Computed values

Bi7AlGe8Te20 [P3m1] was studied in r2SCAN+D4, where its volume of the unit cell equals 1119 Å³ and its number of atoms in the cell equals 36.
ScTiP2 [P4/mmm] was studied in r2SCAN+SOC, where its unit cell volume (4 atoms) equals 68.05 Å³ and its volume per atom equals 17.01 Å³.
Within HSE06, TaWMo4RhIr [Pmm2] is found to have a unit cell volume of 123.2 Å³, a number of formula units Z of 1 and a volume per atom of 15.40 Å³.
Within PBEsol, WZrSi2 (tungsten zirconium silicide) [Imm2] is found to have a cell volume V (8 atoms) of 128.8 Å³.
Within PET-OMAD-S (machine-learned potential), Sn2SiGe3 [P3m1] is found to have a cell volume V (12 atoms) of 312.2 Å³.
Within r2SCAN, La7Pt20B8 (lanthanum platinum boride) [I4/mmm] is found to have a conventional cell volume (Z = 2) of 1169 Å³.
Within SevenNet-l3i5 (machine-learned potential), VPb3 [Pm-3n] is found to have a volume of the conventional unit cell of 216.6 Å³ and a number of atoms in the cell of 8.
Within r2SCAN+rVV10, Ag2ZnF4 (silver zinc fluoride) [Pbam] is found to have a conventional cell volume of 179.3 Å³, a number of atoms in the cell of 14 and a volume per atom of 12.81 Å³.